crystal & space group & method & result \\
\hline
SnGeF$_4$ & P2$_1$ & rVV10 & cell volume V 197.5 Å³; number of formula units Z 2 \\
BiSb$_3$S$_4$F$_4$ & Pm & HSE06+D3(BJ) & unit cell volume 215.1 Å³; number of atoms in the cell 12 \\